{"compound": "rhombohedral SrPb₂TeO₆", "space_group": "R-3", "method": "HSE", "theoretical smallest direct band-gap energy Eg,dir [eV]": 4.34}
{"compound": "trigonal Sr₂PoBr₂", "space_group": "P-3m1", "method": "HSE", "theoretical smallest direct band-gap energy Eg,dir [eV]": 3.29}
{"compound": "trigonal ThH₂Br₂", "space_group": "P-3m1", "method": "HSE", "theoretical smallest direct band-gap energy Eg,dir [eV]": 3.68}
{"compound": "rhombohedral RbOsCl₆", "space_group": "R-3", "method": "r²SCANh", "theoretical smallest direct band-gap energy Eg,dir [eV]": 2.22, "volumetric mass density [g/cc]": 3.70}
{"compound": "orthorhombic ordered ZrI₁.₅Br₀.₅", "space_group": "Pmn2₁", "method": "HSE", "theoretical smallest direct band-gap energy Eg,dir [eV]": 0.84}
{"compound": "Sn3S4", "space_group": "R-3m", "method": "HSE", "theoretical smallest direct band-gap energy Eg,dir [eV]": 1.28}
{"compound": "tetragonal Ca₂Sn₃Te₅", "space_group": "I4/mmm", "method": "HSE", "theoretical smallest direct band-gap energy Eg,dir [eV]": 0.77}
{"compound": "LiHgVO4", "space_group": "Imma", "method": "r²SCAN", "theoretical smallest direct band-gap energy Eg,dir [eV]": 2.57}
{"compound": "tetragonal RbCuMnSe₂", "space_group": "I-4m2", "method": "HSE", "theoretical smallest direct band-gap energy Eg,dir [eV]": 2.63}
{"compound": "Ruddlesden–Popper K₂NiF₄", "method": "r²SCAN+U", "theoretical smallest direct band-gap energy Eg,dir [eV]": 5.28}
{"compound": "monoclinic AgPS₃", "space_group": "C2/m", "method": "HSE", "theoretical smallest direct band-gap energy Eg,dir [eV]": 2.63}
{"compound": "tetragonal NaCu₂VS₄", "space_group": "P-42m", "method": "r²SCAN", "theoretical smallest direct band-gap energy Eg,dir [eV]": 1.30}